Simulation summary

BaSr2Zn6 [P6/mmm]
functional: r2SCAN
ε″ (interband, 0.5 eV): 48
ε″ (interband, 0.75 eV): 31
ε″ (interband, 1 eV): 24
ε″ (interband, 1.25 eV): 19
ε″ (interband, 1.5 eV): 16
ε″ (interband, 2 eV): 7.2

PbAlBrCl4 [C2/m, #12]
functional: r2SCAN
r²SCAN bandgap excluding SOC: 4.30 eV

AgAuP2O4 [Pm, #6], 1 + 1 superlattice
functional: rev-vdW-DF2
enthalpy of formation: -1.17 eV atom⁻¹

delafossite AgRhO2 [R-3m], S on O's site, in the growth that favours it most
functional: r2SCAN with HSE06 band edges
E_f(q = 0, E_F = E_VBM): 2.16 eV

bilayer iridate Sr3Ir2O7 [I4/mmm, #139]
functional: r2SCAN
average QTAIM charge of Sr: 1.62 e
average QTAIM charge of Ir: 1.80 e
average QTAIM charge of O: -1.21 e

Pd3RhTe8 (palladium rhodium telluride) [C2/m, #12]
functional: r2SCAN+rVV10
ε″ (interband, 0.5 eV): 85
ε″ (interband, 0.75 eV): 61
ε″ (interband, 1 eV): 44
ε″ (interband, 1.25 eV): 38
ε″ (interband, 1.5 eV): 33
ε″ (interband, 2 eV): 24

intermetallic WMnRuAl [F-43m, #216]
functional: r2SCAN
net spin moment: 0.00 μB per atom

intermetallic ZrPt12In3 [P4/mmm, #123]
functional: r2SCAN+SOC
average DOS within approximately ±0.4 eV of the Fermi level: 0.560 states/eV per atom

ZnBeTe2 (zinc beryllium telluride) [Pmn2_1, #31], (010) facet, terminated by Te over Zn, from the bulk band edges
functional: HSE06
surface EA: 2.80 eV

intermetallic TaVCrRu [P4mm, #99]
functional: r2SCAN
V–Cr nearest-neighbor distance: 2.54 Å
V–Ru nearest-neighbor distance: 2.63 Å
Ta–Cr nearest-neighbor distance: 2.64 Å

Li2HgZn2SnS6 [P-4, #81]
functional: r2SCAN
crystal density: 4.18 g/cm³
E_hull (compound itself excluded from the hull): 31 meV per atom
E_coh: 3.17 eV atom⁻¹

Hf3Ta2Ge3 (hafnium tantalum germanide) [P6_3/mcm, #193]
functional: r2SCAN
Drude plasma energy ħΩ_p: 2.69 eV
r.m.s. Fermi speed: 3.12 ×10⁵ m/s
ρλ: 24.0 ×10⁻¹⁶ Ω m²
lowest plasma frequency ω_p: 2.19 eV
largest principal plasma frequency: 3.49 eV
ρλ product along the best axis: 16.9 ×10⁻¹⁶ Ω m²